First-principles data

Sn3STe2 (Cm, #8)
functional: DFT-PBEsol
shear modulus (Hill average): 27.07 GPa
Young's modulus (Hill average): 67.03 GPa
Poisson's ratio (Hill average): 0.238
longitudinal speed of sound in a polycrystal: 3.545 km/s
transverse speed of sound in a polycrystal: 2.079 km/s
elastic Debye temperature: 224.8 K

Cd7S5Se2 (R3m, #160)
functional: PET-OMAD-S (machine-learned potential)
shear modulus (Hill average): 16.11 GPa
Young's modulus (Hill average): 44.22 GPa
elastic constant C11: 84.77 GPa
elastic constant C12: 46.80 GPa
elastic constant C13: 41.41 GPa
elastic constant C33: 90.24 GPa

YSAt (P21/m, #11)
functional: PET-MAD-S 1.6 (machine-learned potential)
shear modulus (Hill average): 7.65 GPa
Young's modulus (Hill average): 19.58 GPa
Poisson's ratio (Hill average): 0.280
longitudinal speed of sound in a polycrystal: 2.210 km/s
transverse speed of sound in a polycrystal: 1.222 km/s
elastic Debye temperature: 123.0 K

RhPt2Zn (P4/mmm)
functional: PET-MAD-S 1.6 (machine-learned potential)
shear modulus (Hill average): 76.80 GPa
Young's modulus (Hill average): 205.7 GPa
elastic constant C11: 277.3 GPa
elastic constant C12: 197.1 GPa
elastic constant C13: 175.5 GPa
elastic constant C33: 269.5 GPa

AgPt4Pd4 (I4/mmm, #139)
functional: SevenNet-l3i5 (machine-learned potential)
shear modulus (Hill average): 51.83 GPa
Young's modulus (Hill average): 143.0 GPa
elastic constant C11: 272.0 GPa
elastic constant C12: 137.0 GPa
elastic constant C13: 181.2 GPa
elastic constant C33: 231.7 GPa

GaInPt4Y2 (P-3m1, #164)
functional: PET-OMat-S (machine-learned potential)
shear modulus (Hill average): 41.26 GPa
Young's modulus (Hill average): 111.1 GPa
elastic constant C11: 185.9 GPa
elastic constant C12: 115.6 GPa
elastic constant C13: 78.45 GPa
elastic constant C33: 174.6 GPa

Ru2PtTi (P21/m, #11)
functional: PET-OMat-S (machine-learned potential)
shear modulus (Hill average): 103.9 GPa
Young's modulus (Hill average): 270.1 GPa
Poisson's ratio (Hill average): 0.299
longitudinal speed of sound in a polycrystal: 5.360 km/s
transverse speed of sound in a polycrystal: 2.868 km/s
elastic Debye temperature: 390.0 K

Mg4Sn3GeP8 (P1)
functional: PET-OMAD-S (machine-learned potential)
shear modulus (Hill average): 25.25 GPa
Young's modulus (Hill average): 66.29 GPa
Poisson's ratio (Hill average): 0.313
longitudinal speed of sound in a polycrystal: 5.276 km/s
transverse speed of sound in a polycrystal: 2.754 km/s
elastic Debye temperature: 317.5 K

Cd2Zn4Mn (I4/mmm, #139)
functional: MACE-MPA-0 (machine-learned potential)
remark: not the ground state
shear modulus (Hill average): 28.17 GPa
Young's modulus (Hill average): 73.82 GPa
elastic constant C11: 113.3 GPa
elastic constant C12: 30.21 GPa
elastic constant C13: 50.16 GPa
elastic constant C33: 95.53 GPa

Al5W2 (P4/mbm, #127)
functional: EAM (force field)
shear modulus (Hill average): 29.99 GPa
Young's modulus (Hill average): 80.38 GPa
elastic constant C11: 107.0 GPa
elastic constant C12: 52.98 GPa
elastic constant C13: 65.75 GPa
elastic constant C33: 216.7 GPa

ordered HgS0.8Se0.2 (R3m, #160)
functional: Stillinger-Weber (force field)
shear modulus (Hill average): 22.96 GPa
Young's modulus (Hill average): 61.60 GPa
elastic constant C11: 98.54 GPa
elastic constant C12: 49.87 GPa
elastic constant C13: 46.10 GPa
elastic constant C33: 101.7 GPa

Al5Ir4Mo (P4/mmm, #123)
functional: MACE-MPA-0 (machine-learned potential)
shear modulus (Hill average): 91.99 GPa
Young's modulus (Hill average): 243.6 GPa
elastic constant C11: 329.4 GPa
elastic constant C12: 199.6 GPa
elastic constant C13: 183.6 GPa
elastic constant C33: 291.9 GPa